monoclinic La3CrTiN6 [#8]; r²SCAN (remark: the magnetic order is undecided); largest local moment 0.82 Bohr magnetons; saturation magnetization 0.07 T; magnitude of the spin polarization at the Fermi level 90 %
tetragonal SrGe2P2 [#105], As_P center, in the growth that favours it most; r²SCAN with HSE06 band edges; formation energy at the VBM for charge state 0 0.07 eV
Cu (111) (Fm-3m)/TaP (103) (I41md) stack; r²SCAN+rVV10; work of interfacial separation 2.89 J/m2; shortest interfacial contact distance 2.22 Å; work function difference (Cu minus TaP) -0.05 eV
monoclinic CoCr2Se3S [#8], at 300 K; r²SCAN; upper cut-off frequency enclosing 50% of the integrated spectral thermal conductivity κ(ω) for 100 nm grains 71 1/cm; upper cut-off frequency enclosing 90% of the integrated spectral thermal conductivity κ(ω) for 100 nm grains 144 1/cm
Zr (10-10) (P63/mmc)/HfZrO4 (001) (P21) [ferroelectric hafnia (100)] stack; r²SCAN+rVV10; shortest interfacial contact distance 2.06 Å; interfacial dipole -0.345 eV
tetragonal RbLaCu2F8 [#97]; r²SCAN; energy above the convex hull 45 meV atom⁻¹; atomisation energy per atom 4.53 eV atom⁻¹; density 4.50 g/cm3
trigonal Al2WO6 [#162], -3.6% biaxial strain in the (0001) plane; r²SCAN+D3(BJ)-ATM; εs 20
Pa2SCl8 [C2/m]; r²SCAN+rVV10; energy above the convex hull 58 meV atom⁻¹; atomisation energy per atom 4.53 eV atom⁻¹; density 3.41 g/cm3; formation energy E_f calculated with spin–orbit coupling (SOC) -2.063 eV atom⁻¹